Simulation summary

Crystal	Symmetry	experimental value	Method	Result
tetragonal ordered In₀.₅Al₀.₅Se	I4/mcm, tetragonal	-	r2SCAN+rVV10	density 4.96 g/cm³; cohesive energy 3.78 eV/atom; states at Fermi level 0.053 per eV per atom
monoclinic Pb₂Ge₂TeSe₃	Cm, monoclinic	-	DFT (PBE)	density 6.475 g/cm³; mean distance to the nearest neighbour 2.762 Å; lattice constant a 8.744 Å; lattice constant b 8.559 Å; lattice constant c 6.333 Å; β of the conventional cell 90.01 °
tetragonal RaTi₂OTe₂	P4/mmm, tetragonal	-	r2SCAN meta-GGA	density 6.77 g/cm³; energy above competing phases 162 meV/atom; cohesive energy 4.75 eV/atom; states at Fermi level 0.31 per eV per atom
orthorhombic BaNi₅Ge₃	Cmcm, orthorhombic	-	r2SCAN meta-GGA	density 7.71 g/cm³; energy above competing phases 3 meV/atom; cohesive energy 4.50 eV/atom; states at Fermi level 0.50 per eV per atom
CaCuP	P63/mmc	-	r2SCAN meta-GGA	density 4.07 g/cm³; energy above competing phases -133 meV/atom; cohesive energy 4.12 eV/atom
hexagonal cobalt(II) oxide	P6₃/mmc, hexagonal	CoO (Fm-3m): density 6.438 g/cm³ (298 K)	r2SCAN+U	density 6.40 g/cm³
trigonal Y₂Mg₅Pt₅Sn₃	P3m1, trigonal	-	DFT (PBE)	density 8.30 g/cm³; energy above competing phases 71 meV/atom; cohesive energy 4.32 eV/atom; states at Fermi level 0.46 per eV per atom
TbCd3	Cmcm	-	DFT (PBE)	density 8.59 g/cm³; energy above competing phases -36 meV/atom; states at Fermi level 0.56 per eV per atom
rhombohedral MnTaN₂	R-3m, rhombohedral	-	r2SCAN meta-GGA	density 10.21 g/cm³; energy above competing phases 133 meV/atom; cohesive energy 6.07 eV/atom; states at Fermi level 0.24 per eV per atom
cubic LiYCu₄	F-43m, cubic	-	DFT (PBEsol)	density 6.67 g/cm³; states at Fermi level 0.63 per eV per atom
orthorhombic NbSn₃	Cmce, orthorhombic	-	r2SCAN+rVV10	density 7.24 g/cm³; energy above competing phases 136 meV/atom; cohesive energy 4.28 eV/atom; states at Fermi level 0.19 per eV per atom
Na2Dy2O(PO4)2	I-42m	-	r2SCAN meta-GGA	density 5.23 g/cm³; energy above competing phases 131 meV/atom
cubic Al₄P₃N	P-43m, cubic	-	DFT (PBEsol)	density 2.570 g/cm³; mean distance to the nearest neighbour 2.121 Å; lattice constant a 5.178 Å; mean distance from P to its 4 nearest neighbours 2.337 Å; mean distance from N to its 4 nearest neighbours 1.992 Å
Fr2Rb2OBr2	I4/mmm	-	r2SCAN meta-GGA	density 4.67 g/cm³; energy above competing phases 1 meV/atom
rhombohedral LiSrCa₃C₆N₃	R3m, rhombohedral	-	r2SCAN meta-GGA	density 2.90 g/cm³; cohesive energy 5.57 eV/atom
orthorhombic ZrBeB₄	Cmmm, orthorhombic	-	DFT (PBE)	density 4.59 g/cm³; energy above competing phases 12 meV/atom; cohesive energy 6.32 eV/atom; states at Fermi level 0.16 per eV per atom